InAlNi (F4̄3m, no. 216) | HSE06 | volume of the conventional unit cell (Z = 4): 207.2 Å³ | volume per atom: 17.27 Å³
Ir₃Si (I4/mcm, no. 140) | r2SCAN | volume of the conventional unit cell: 219.4 Å³ | number of formula units Z: 4